[r2SCAN] BaFeCl5 [C2/c]: largest site-resolved magnetic moment = 3.89 μ_B, volume magnetization μ0M = 0.00 T, energy by which FM order is favored over the best competing order = -87 meV per magnetic atom
[PBEsol] LiCu2 [P6/mmm, hexagonal]: bulk elastic modulus = 89 GPa
[r2SCAN+U] CuMnO(PO4) [C2/c, monoclinic]: ρ = 4.31 g/cm³, decomposition energy (negative if stable) = 19 meV atom⁻¹
[PBE+D3(BJ)] Hf2ZrSe4Te2 [C2/m], sheet, 2 layers: energy of cleavage = 0.46 J m⁻²
[r2SCAN] YNi2Si2 [I4/mmm, tetragonal]: magnetic moment = 0.00 μB per atom
[r2SCAN+rVV10] MoGeAs [C2/m]: magnetic moment = 0.00 μB per atom
[r2SCAN] WRu2Al [Fm-3m, cubic]: mean Fermi speed = 2.399 10⁵ m/s
[r2SCAN+U] K2FeO4 [P-3m1]: formation enthalpy = -1.37 eV per atom; vs experiment: K2FeO4 (Pnma): formation enthalpy = -1027 kJ/mol
[r2SCAN+rVV10] Th3Pa2SiBi3 [P63/mcm, hexagonal]: ρ = 12.01 g/cm³, cohesion energy = 5.63 eV per atom, DOS at EF = 1.012 per eV per atom
[r2SCAN] Cu2FeO3 [Cmc21]: formation enthalpy = -0.94 eV per atom
[LDA] SiGe [P-6m2, hexagonal]: effective mass of electrons = 0.38 mₑ
[vdW-DF] Ga2Al3As5, (100) slab, film thickness ~8 Å, {110}-oriented with respect to the parent cubic axes, Sb in place of the outermost As: electron affinity χ = 3.79 eV